Crystal	Space group	Theory	Cell volume [Å³]	Number of atoms in the cell
WRu	P4/nmm	GGA-PBEsol	117.1	8